Simulation summary

## Cu-Ag-Sn compound CuAg₂Sn (Fm3̄m)
DFT (PBEsol) results
unit cell volume (Z = 4): 272.1 Å³